{"compound": "BiAuS2", "space_group": "P1", "method": "r²SCAN shifted to the HSE06 gap + spin-orbit coupling", "n (λ = 589 nm, E at 8° to c)": 3.79, "RI (λ = 589 nm, close to the ac-plane normal)": 3.89, "index of refraction at 589 nm approximately perpendicular to the bc-plane": 4.15}
{"compound": "monoclinic PdGeSeS2 (100) surface", "space_group": "C2/m, monoclinic", "system": "terminated by S over S and Pd, from the bulk band edges", "method": "HSE06", "surface ionisation energy [eV]": 6.5}
{"compound": "orthorhombic Sc3B4", "space_group": "Immm, orthorhombic", "method": "r2SCAN", "Sc 3d PDOS per atom integrated over occupied states": 1.8, "mean energy of the filled scandium 3d states measured from the Fermi level [eV]": -2.01, "B 2p PDOS per atom integrated over occupied states": 2.6, "mean energy of the filled boron 2p states measured from the Fermi level [eV]": -3.23}
{"compound": "HfSnS2Se2", "space_group": "Cm", "system": "-4.5% uniaxial strain along [001]", "method": "rVV10", "lowest zone-center optical phonon frequency (negative if imaginary) [cm⁻¹]": 49.02}
{"compound": "ZrSe3(001) (P2_1/m) covered by TaNi2(110) (I4/mmm)", "method": "r²SCAN+rVV10", "shortest interfacial contact distance [angstrom]": 2.42, "interface dipole [eV]": 0.06}
{"compound": "monoclinic C10H16N2O3S4", "space_group": "C2/c, monoclinic", "method": "r²SCAN+rVV10", "mean Bader basin volume V_Bader of C [Å³]": 9.6, "mean Bader basin volume V_Bader of H [Å³]": 5.2, "mean Bader basin volume V_Bader of O [Å³]": 15.3, "mean Bader basin volume V_Bader of N [Å³]": 9.7, "mean Bader basin volume V_Bader of S [Å³]": 27.1}
{"compound": "orthorhombic Ge2Sn4SiC", "space_group": "Amm2, orthorhombic", "system": "+0.8% uniaxial strain along [100]", "method": "HSE06", "average volume per atom [Å³/atom]": 25}
{"compound": "monoclinic AgS2", "space_group": "Cc, monoclinic", "method": "r2SCAN", "electron DOS effective mass [m0]": 0.65, "conduction-band effective DOS at 300 K [cm^-3]": 1.3e+19, "energy distance from the lowest conduction band to the next [eV]": 0.29, "mh [m0]": 1.4, "hole DOS mass mdh [m0]": 2.5, "effective density of states in the valence band at 300 K [cm^-3]": 1e+20}